Compound, Functional, Remark, Work of separation [J/m²]
Pm-3m HfIr3(110) on R-3m CuAlO2(01-12), r²SCAN+rVV10, this method failed a lab check: work of separation, 1.83